DFT results

formula, symmetry, case, functional, remark, E_surf [J/m2]
Nb5MoSn2, P-4m2, "(001) surface, ending in half a plane of Nb over Nb2Sn", r2SCAN meta-GGA, -, 2.1
Au3Sn4, C2/m, "(100)-oriented surface, thickness t = 3.8 Å", HSE06 hybrid DFT, doubtful: it includes the strain energy of another functional's geometry, 0.7
B4TaV, P6/mmm, "(11-20)-oriented surface, thickness t = 4.6 Å", optPBE-vdW, doubtful: it includes the strain energy of another functional's geometry, 2.9
GdLi2NO3Si, Cm, (11-1)-oriented surface, r2SCAN meta-GGA, may be polar, 1.4